Formula, Space group, Method, Result, experiment
ScRuPtAl, Pmmm, DFT (r2SCAN), interband contribution to ε2 at 3 eV 12; interband contribution to ε2 at 5 eV 9.7, -
Ca2N (dicalcium nitride), R-3m, DFT (PBEsol), modulus of elasticity in shear (isotropic) 15.8 GPa; polycrystalline Young's modulus E 41.5 GPa; Poisson coefficient ν in the isotropic approximation 0.310; C11 106 GPa; C12 29.3 GPa; C13 6.0 GPa, -
Bi2MgCoO6, P2_1/c, r2SCAN+U, theoretical density 8.74 g cm⁻³, -
delta2-molybdenum mononitride, -, DFT (r2SCAN), dω/dP of the highest-frequency phonon 3.6 cm-1/GPa; mode gamma of the highest-energy phonon 2.18; minimum mode Grüneisen parameter γ_min (ω ≥ 50 cm-1) 1.74; B 367 GPa, "MoN (δ, hexagonal): bulk modulus = 345 GPa"